Simulation summary

| formula | symmetry | case | method | work function [eV] |
|---|---|---|---|---|
| LaNi4Sn | Cmmm | (110) surface, ending in half a plane of Ni over LaNi | r²SCAN | 3.6 |
| Au₃La₂Ge | Fmmm | (102) face | r²SCAN | 3.5 |
| ThCr2Si2-type Ru₂BaAs₂ | I4/mmm | (101) face, d_slab = 11.8 Å | PBEsol | 4.3 |
| PtNiCa₂O₆ | C2/m | (001) face, terminated by a half-occupied layer of Ni over O | r²SCAN | 5.0 |
| Al₃Zr₁₀Sb₃ | P-62m | (10-10) face | r²SCAN | 4.2 |
| Ca₈SrBa₄ | R-3m | (10-11) face, terminated by a half-occupied layer of Ca over Sr | r²SCAN | 2.5 |
| Sn₃NiBa | I4mm | (101) face, terminated by a half-occupied layer of Ba over Sn and Ni | r²SCAN | 2.7 |
| Zr₃Se₄Te₂ | C2/m | sheet, thickness of 2 layers | LDA | 5.3 |